With PBE+D3, we obtain for rock-salt BaTe in Fm-3m a unit cell volume (Z = 4) of 344.2 Å³ and a volume per atom of 43.03 Å³.
With DFT-PBEsol, we obtain for monoclinic BaNa$_{2}$SnS$_{2}$Se$_{2}$ in C2, no. 5 a unit cell volume (16 atoms) of 441.0 Å³ and a volume per atom of 27.56 Å³.
With DFT (r2SCAN), we obtain for Ca2PtAlO6 in P21/c a unit cell volume (20 atoms) of 216.0 Å³ and a volume per atom of 10.80 Å³.
With DFT-PBE, we obtain for YAu2 in P6/mmm a unit cell volume (Z = 1) of 66.09 Å³.
Calculations on monoclinic NiMn$_{2}$F$_{6}$ in C2/c, no. 15 with r2SCAN+U yield a unit cell volume of 419.4 Å³ and a number of atoms in the cell of 36.
With DFT (r2SCAN), we obtain for tetragonal GaScO$_{3}$ in I4/mcm, no. 140 a unit cell volume of 236.9 Å³ and a number of atoms in the cell of 20.
With DFT-PBEsol, we obtain for trigonal ordered Cd$_{0.75}$Mg$_{0.25}$Se$_{0.75}$Te$_{0.25}$ in P3m1, no. 156 a unit cell volume of 234.0 Å³ and a number of atoms in the cell of 8.
With hybrid DFT (HSE06), we obtain for triclinic Zn$_{8}$InGa$_{3}$Mg$_{4}$ in P$\bar{1}$, no. 2 a unit cell volume of 285.4 Å³, a number of formula units Z of 1 and a volume per atom of 17.84 Å³.
Calculations on trigonal Pt$_{3}$Au$_{2}$ in P$\bar{3}$m1, no. 164 with EAM (force field) yield a unit cell volume (Z = 1) of 79.38 Å³.
Calculations on Mn6InGaC2 in P4/mmm with DFT-PBE yield a unit cell volume of 117.2 Å³ and a number of formula units Z of 1.
Calculations on cubic MgHfAu$_{2}$ in Fm$\bar{3}$m, no. 225 with SOGGA yield a unit cell volume of 285.5 Å³ and a number of atoms in the cell of 16.
Calculations on trigonal Al$_{3}$N$_{2}$P in P3m1, no. 156 with DFT (LDA) yield a unit cell volume (6 atoms) of 77.50 Å³.
Calculations on MnP-type nickel monosilicide with rev-vdW-DF2 yield a unit cell volume of 96.96 Å³ and a number of atoms in the cell of 8.
With r2SCAN+rVV10, we obtain for orthorhombic K$_{2}$CdO$_{2}$ in Pbcn, no. 60 a unit cell volume of 374.4 Å³, a number of formula units Z of 4 and a volume per atom of 18.72 Å³.
Calculations on monoclinic ordered GaAlTe$_{0.5}$Se$_{2.5}$ in Cm, no. 8 with r2SCAN+D3(BJ) yield a unit cell volume of 478.6 Å³ and a number of atoms in the cell of 20.
With PET-OMat-S (machine-learned potential), we obtain for trigonal RbMoSeO$_{6}$ in P312, no. 149 a unit cell volume (9 atoms) of 147.9 Å³.
With r2SCAN+D3(BJ), we obtain for C2H12F6N6Ti in C2/m a unit cell volume (54 atoms) of 510.0 Å³.
With SevenNet-l3i5 (machine-learned potential), we obtain for tetragonal ScAu$_{6}$Bi in P4/mmm, no. 123 (remark: doubtful: it relaxed to a cell whose proportions differ from the given one's by over 8%) a unit cell volume (Z = 1) of 157.0 Å³ and a volume per atom of 19.63 Å³.
With r2SCAN-L, we obtain for rhombohedral BaAsH in R3m, no. 160 a unit cell volume (hexagonal axes) of 234.1 Å³ and a number of atoms in the cell of 9.
Calculations on hexagonal BiVSe$_{4}$ in P$\bar{6}$m2, no. 187 with PBE+D3(BJ) yield a unit cell volume (Z = 1) of 138.0 Å³.
With DFT (r2SCAN), we obtain for Th2Mo3Si4 in P21/c a unit cell volume (Z = 2) of 324.2 Å³ and a volume per atom of 18.01 Å³.
With DFT (r2SCAN), we obtain for tetragonal BaZn$_{2}$Sn$_{2}$O$_{7}$ in I4/mmm, no. 139 a unit cell volume (24 atoms) of 298.6 Å³.
With DFT-PBE, we obtain for orthorhombic YGe in Pnma, no. 62 a unit cell volume (8 atoms) of 183.0 Å³ and a volume per atom of 22.88 Å³.
Calculations on monoclinic Ta$_{5}$Ge in P2/m, no. 10 with DFT (r2SCAN) yield a unit cell volume of 526.8 Å³, a number of atoms in the cell of 30 and a volume per atom of 17.56 Å³.
Calculations on cubic Pd$_{7}$Sn in Fm$\bar{3}$m, no. 225 with OFR2 yield a unit cell volume (32 atoms) of 485.6 Å³ and a volume per atom of 15.17 Å³.
Calculations on vacancy-ordered double perovskite thallium hexachlorozirconate with HSEsol yield a unit cell volume of 986.4 Å³, a number of formula units Z of 4 and a volume per atom of 27.40 Å³.
Calculations on tetragonal CsTl$_{4}$F$_{5}$ in I4, no. 79 with HSEsol yield a unit cell volume of 456.0 Å³ and a number of atoms in the cell of 20.
With DFT (r2SCAN), we obtain for orthorhombic Pa$_{2}$OsSi$_{2}$ in Immm, no. 71 a unit cell volume of 188.2 Å³ and a number of atoms in the cell of 10.
Calculations on Cd6BeNiCr16S32 in Cm with DFT (r2SCAN) yield a unit cell volume (Z = 2) of 2099 Å³.
With DFT (r2SCAN), we obtain for tetragonal NbRuIn$_{2}$Sn$_{3}$ in P$\bar{4}$2$_{1}$m, no. 113 a unit cell volume (Z = 4) of 617.1 Å³.
Calculations on cubic Rh$_{2}$FeSn in Fm$\bar{3}$m, no. 225 with DFT (r2SCAN) yield a unit cell volume of 240.2 Å³ and a number of atoms in the cell of 16.
Calculations on V3Mo3Si2 in R32 with r2SCAN+D3(BJ) yield a unit cell volume (hexagonal axes, 24 atoms) of 321.6 Å³ and a volume per atom of 13.40 Å³.